Simulation summary

When ordered KSnTe0.5Se2.5 (P1, #1) is calculated with AK13 (remark: doubtful), the directionally averaged hole effective mass (harmonic mean) is 2.071 m_e.
We ran r²SCAN on YCoH4 (Cmcm, #63) and found that its E above hull is 0.0 meV/atom, its atomization energy per atom is 3.56 eV/atom and its mass density is 5.11 g cm⁻³.
We ran r²SCAN on ZnMnScS4 (Imma, #74) and found that its net magnetization is 0.6 μ_B/atom.
When Zn diffusion via vacancies in ZnAl2O4 spinel (Fd-3m, #227) (ion charge: 2, path: the easiest) is calculated with HSE06 on a learned potential's paths, the barrier height for migration is 0.71 eV.
When Mo2Te3Se (P3m1) is calculated with r2SCAN with spin–orbit coupling (remark: The undoped crystal's own electrons and holes change the coefficient by 10 μV/K or more up to 10¹⁸ per cm³ at 600 K and up to 10¹⁹ at 900 K, and the second set's often at heavier doping and lower temperature too. Those values, of which some even have their sign reversed, hang on the gap, and on giving electrons and holes the same relaxation time. r2SCAN usually makes a gap too narrow. HSE06 gives these bands a gap of 0.95 eV), the undoped Seebeck coefficient at 300 K in the density-of-states scattering model is -463 μV K⁻¹, the undoped Seebeck coefficient at 600 K in the density-of-states scattering model is -135 μV K⁻¹ and the undoped Seebeck coefficient at 900 K in the density-of-states scattering model is -40 μV K⁻¹.
When C26H20N6O12 (P-1, #2) is calculated with HSE06, the calculated band gap is 3.2 eV.
We ran r²SCAN on the (001) facet of CaBiVO5 (Pbca, #61) (outermost layer O, subsurface O) and found that its surface formation energy is 0.8 J m-2.
We ran HSE06 on a Te atom occupying an Al site in melt-quenched amorphous Al0.2857Mg0.1429O0.5714 (site-averaged) (remark: this method failed its lab check; a learned potential made the glass) and found that its (+3/+1) charge transition level above the VBM is 1.14 eV and its (+3/+1) charge transition level below the CBM is 4.04 eV.
We ran r²SCAN on LaPt2Al3 (P6/mmm) and found that its average volume per atom is 19 Å3/atom.
When Ba2ZnSn2 (C2/m, #12) is calculated with r²SCAN, the unscreened free-electron (Drude) plasma energy is 1.61 eV, the smallest principal value of unscreened ħω_p is 0.82 eV, the lowest plasmon excitation energy is 10.06 eV, the solar absorptance of an opaque sample is 56 %, the fraction of daylight transmitted by a 10-nm-thick film is 29 % and the hyperbolic window width is 0.08 eV.
We ran r2SCAN+U on WO2 (P4_2/mnm, #136) and found that its logarithmic volume derivative of the magnetic moment is 0.00 and its bulk modulus −V(∂P/∂V) is 255 GPa.
We ran r²SCAN on Na2Li2CaP2 (R-3m, #166) (with the lattice vectors of Na2Li2SrP2) and found that its lowest ω_opt(Γ) (< 0 if imaginary) is 121.4 1/cm, its ⟨ε∞⟩ is 6.638 and its polarization-averaged long-wavelength refractive index is 2.576.
We ran r2SCAN with HSE06 band edges on H in an interstitial position in ordered In0.5Ga1.5O3 (P-1, #2) (growth conditions most conducive to defect formation) and found that its defect formation energy E^f for a mid-gap Fermi level is -0.35 eV.
When Ba2Ru3O10 (C2/m, #12) (temperature: 300 K) is calculated with r²SCAN, the a-axis lattice thermal conductivity is 1.7 W m-1 K-1, the κph ∥ b is 1.5 W m-1 K-1 and the LTC along the c-axis is 1.6 W m-1 K-1.
When Ni6CoSb (P-6m2, #187) is calculated with r²SCAN, the density of states within about 0.2 eV of the Fermi energy is 1.052 states/eV per atom, the spin polarization P close to the Fermi level is -60.89 % and the largest on-site spin moment is 2.142 μ_B.
We ran r²SCAN on LiCo2Rh (P3m1, #156) and found that its formation energy per atom is 0.1 eV/atom.
When ordered W0.25Mo0.75 (P4/nmm, #129) is calculated with r²SCAN, the mass density is 12.46 g cm⁻³, the average nearest-neighbor distance ⟨dNN⟩ is 2.732 Å, the cell parameter a is 3.156 Å, the cell parameter along the c axis is 12.62 Å and the average W-site bond length (8 nearest neighbors) is 2.734 Å.
We ran HSE06 on the (10-2) facet of LaZnB5O10 (P2_1/c, #14) (outermost layer LaO, subsurface BO, from the bulk band edges) and found that its surface ionisation energy is 6.8 eV.
We ran r²SCAN on Y4ZrAl5 (P4/mmm, #123) and found that its mean Y Bader volume is 17.7 Å^3, its mean Zr Bader volume is 18.6 Å^3 and its mean Al Bader volume is 27.3 Å^3.
When electrons as charge carriers in CH3NH3AsO2·H2O (P2_1, #4) is calculated with r2SCAN with spin–orbit coupling, the maximum S²σ/τ at 300 K is 8.8 ×10¹⁰ W/(m K² s), the maximum S²σ/τ at 600 K is 19 ×10¹⁰ W/(m K² s) and the maximum S²σ/τ at 900 K is 27 ×10¹⁰ W/(m K² s).
We ran r²SCAN on a neutral Al vacancy (next to 3 As and 1 Sb) in Al6As5Sb (C222, #21) (supercell of 24 atoms) and found that its calculated maximum gap around the Fermi energy is 1.113 eV and its calculated HOMO-LUMO energy gap ΔEHL is 0.000 eV.
When a Zr atom occupying an Y lattice site in alpha-Y2TiO5 (Wyck. 4c, x/a = 0.14, y/b = 0.25, z/c = 0.56) is calculated with r2SCAN with HSE06 band edges (remark: further charges may be stable), the number of unpaired electrons in the +1 charge state is 0.00 and the number of unpaired electrons in the 0 charge state is 1.
When the O 1s core level of crednerite CuMnO2 is calculated with r2SCAN+U, the BE relative to the VBM is 529.67 eV.
We ran HSE06 on GaBN2 (P3m1) (-1% biaxial strain in the (0001) plane) and found that its me* is 0.40 m_e.
We ran r2SCAN+rVV10 with HSE06 band edges on cubic Li2S (110)/tetragonal CuInS2 (110) and found that its valence band offset of Li2S with respect to CuInS2 is -1.30 eV and its conduction band offset of Li2S with respect to CuInS2 is 1.84 eV.
When BaZn11Al (C2/m, #12) is calculated with r²SCAN, the formation energy per atom is -0.1 eV/atom.
When B2 TaRu (Pm-3m) is calculated with PBEsol+DMFT, the largest lasting magnetic moment of any d shell in the paramagnetic regime is 0.242 μ_B, the largest instantaneous d-shell moment m_inst is 1.516 μ_B and the mass enhancement m*/m is 1.182.
When Mg2CuAlSe4 (I-42m, #121) ((100)-plane biaxial strain: +3%) is calculated with PBEsol+D3, the lowest ω_opt(Γ) (< 0 if imaginary) is 50.50 1/cm.
When Pb2VO(PO4)2 (P2_1/c, #14) is calculated with r2SCAN+U, the me* is 25.00 m_e.
We ran r2SCAN with HSE06 band edges on As vacancy in Sr2Zn2As3 (C2/m) (site 4i at 0.43 0 0.38, in the growth that favours it most) and found that its E_form at the VBM (q = +1) is 0.92 eV, its E_form at the VBM (q = 0) is 1.40 eV and its E_form at the VBM (q = -1) is 1.93 eV.
When LiNbO3-type MgTiO3 (R3c, #161) (+2% biaxial strain parallel to (0001), zero out-of-plane strain) is calculated with HSE06+BSE, the lowest direct exciton binding energy is 0.916 eV, the lowest dipole-allowed exciton energy is 4.439 eV and the RI at 589 nm (incl. excitons) is 2.268. As measured, unstrained MgTiO3 (geikielite (hexagonal), R-3) has a refractive index of 2.19 (mean index).
We ran r2SCAN+rVV10 with HSE06 band edges on a F vacancy in Sn3F8 (P2_1/c, #14) (Wyckoff 4e, x = 0.27, y = 0.69, z = 0.46) (remark: further charges may be stable) and found that its E_ZPL (electron capture, initial charge +1) is 2.44 eV, its Franck-Condon shift dFC for capture of an electron by a center of charge +1 is 1.87 eV, its mean phonon energy ħω for electron capture at q = +1 is 36 meV, its lower-bound estimate of the Huang–Rhys parameter S for electron trapping in charge state +1 is 52.1 and its classical ΔEb for nonradiative electron capture at charge +1 is 0.04 eV.